First-principles data

Ru2Co2Ni (space group #107) was studied in GGA-PBEsol, where its density equals 10.93 g/cm³, its mean distance to the nearest neighbour equals 2.498 Å, its lattice constant a equals 2.552 Å, its lattice constant c equals 17.68 Å and its mean distance from the Ni site to its 12 nearest neighbours equals 2.530 Å.
Within r²SCAN+rVV10, BaCd2P2 (space group #164) is found to have a density of 5.56 g/cm³, an energy above competing phases of -85 meV/atom and a cohesive energy of 3.15 eV/atom.
Within r²SCAN, Ba2CaGe2 (space group Pnma) is found to have a density of 4.58 g/cm³ and a cohesive energy of 3.47 eV/atom.
Within r²SCAN, Cu2OF2 (space group #72) is found to have a density of 5.47 g/cm³.
Within rVV10, MoTaSeTe3 (space group P3m1) is found to have a density of 7.831 g/cm³, a mean distance to the nearest neighbour of 2.734 Å, a lattice constant a of 3.607 Å, a lattice constant c of 27.80 Å and a mean distance from the Ta site to its 6 nearest neighbours of 2.735 Å.
Within r²SCAN+rVV10, lanthanum sesquitelluride (space group #122) is found to have a density of 6.50 g/cm³ and a cohesive energy of 5.07 eV/atom. Experimentally, La2Te3 (I-43d) has a cohesive energy of 4.76 eV per atom (heats of formation). Experimentally, La2Te3 (Th3P4-defect structure, I-43d) has a density of 6.6 g/cm³.
Within r²SCAN, Sr2Cu6P5 (space group #139) is found to have a density of 5.75 g/cm³, an energy above competing phases of 13 meV/atom, a cohesive energy of 3.91 eV/atom and a states at Fermi level of 0.19 per eV per atom.
Within r²SCAN, Be2AlPN4 (space group #115) is found to have a density of 3.23 g/cm³ and a cohesive energy of 5.22 eV/atom.